DFT results

Formula & Symmetry & Case & Theory & Remark & Top optical phonon [cm-1] \\
\hline
trigonal cesium magnesium bismuth bromide (CsMgBiBr6) & P312 & - & r²SCAN & without LO-TO splitting & 235 \\
Ba4HfTi3O12 & R3m & - & r²SCAN & without LO-TO splitting & 768 \\
monoclinic HgBiOSe & C2 & constrained to the HgBiOS lattice & GGA-PBEsol & without LO-TO splitting & 452 \\
trigonal sodium lithium manganese hydride (Na2LiMnH6) & P-3m1 & - & LDA & without LO-TO splitting & 1691 \\
C6H8O2 & C2/c & at 8 GPa & r2SCAN+D3(BJ) & without LO-TO splitting & 3282 \\
rhombohedral strontium calcium antimonide (SrCa8Sb6) & R-3 & - & r2SCAN+rVV10 & without LO-TO splitting & 215 \\
Ba2AgCuSb2 & P-6m2 & - & GGA-PBEsol & without LO-TO splitting & 173 \\
rhombohedral Ag3WO3F3 & R3 & - & r²SCAN & without LO-TO splitting & 885 \\
tetragonal barium indium oxide (Ba3In2O6) & I4/mmm & - & PET-MAD-S 1.6 (machine-learned potential) & without LO-TO splitting & 583 \\
trigonal BiFeSbO6 & P312 & - & r2SCAN+U & without LO-TO splitting & 638 \\
tetragonal Sr5Br8Cl2 & P4/n & - & r2SCAN+rVV10 & without LO-TO splitting & 215 \\
orthorhombic Bi2S3 & - & +1.5% equibiaxial strain in (100) & rVV10 & without LO-TO splitting & 278 \\